Calculated properties

[r²SCAN] Al4Cu (P-6m2, #187): cell volume V = 149.2 Å³, number of atoms in the cell = 10
[HSE06] AuCuNi2 (P4/mmm, #123) (remark: doubtful): cell volume V = 53.92 Å³, number of formula units Z = 1, volume per atom = 13.48 Å³
[HSE06] AgBiP2Se6 (P312, #149): unit cell volume = 302.5 Å³, number of atoms in the cell = 10
[MACE-MPA-0 (machine-learned potential)] Al2Ni (P-3m1, #164): volume of the unit cell = 41.48 Å³, number of formula units Z = 1, volume per atom = 13.83 Å³
[MACE-MPA-0+D3(BJ) (machine-learned potential)] MgSnZn2O4 (P-42m): unit cell volume = 109.2 Å³, number of formula units Z = 1, volume per atom = 13.65 Å³
[r²SCAN] MgN3NaW (Pca21, #29): unit cell volume = 342.7 Å³, number of formula units Z = 4
[PBEsol] Se4Ta2Ti (C2/m, #12): volume of the unit cell = 267.0 Å³, number of formula units Z = 2
[r²SCAN] Ga4HfNb2 (Immm, #71): conventional cell volume = 235.3 Å³, number of atoms in the cell = 14
[PBE] NNb2 (P-3m1, #164): unit cell volume = 41.51 Å³, number of atoms in the cell = 3
[PBEsol] CuScSe2 (C2/m, #12): unit cell volume (16 atoms) = 317.8 Å³
[PW91] Au: unit cell volume = 72.80 Å³, number of atoms in the cell = 4, volume per atom = 18.20 Å³
[PBEsol] Zr5Pb3B (P63/mcm): unit-cell volume (18 atoms) = 371.5 Å³